Computed values

B1 lanthanum monosulphide, +3% biaxial strain parallel to (001)
functional: DFT-PBEsol
ρ: 5.504 g/cc
mean NN distance: 2.885 angstrom
shortest S–neighbor distance in the first coordination shell: 2.885 angstrom
longest S–X distance (X = first-shell neighbor): 2.990 angstrom
strain perpendicular to the (001) plane: -0.627 %
measured: unstrained LaS (Fm-3m): density 5.75 g/cm³ (293 K)